Simulation summary

We ran HSE06 + SOC on holes in Ca2Sb2O7 [Imma] and found that its (PF/τ)_max (300 K) is 14 ×10¹⁰ W/(m K² s), its (PF/τ)_max (600 K) is 25 ×10¹⁰ W/(m K² s) and its (PF/τ)_max (900 K) is 28 ×10¹⁰ W/(m K² s).
When holes in Ba6O18W3Y2 [R-3m] is calculated with r2SCAN + SOC, the (PF/τ)_max (300 K) is 22 ×10¹⁰ W/(m K² s), the (PF/τ)_max (600 K) is 32 ×10¹⁰ W/(m K² s) and the (PF/τ)_max (900 K) is 34 ×10¹⁰ W/(m K² s).
We ran r2SCAN + SOC on electrons in BaSiO3 [P212121] and found that its (PF/τ)_max (300 K) is 2.8 ×10¹⁰ W/(m K² s), its (PF/τ)_max (600 K) is 7.8 ×10¹⁰ W/(m K² s) and its (PF/τ)_max (900 K) is 14 ×10¹⁰ W/(m K² s).
We ran HSE06 + SOC on holes in Ga2Hf [I41/amd] and found that its (PF/τ)_max (900 K) is 5.0 ×10¹⁰ W/(m K² s).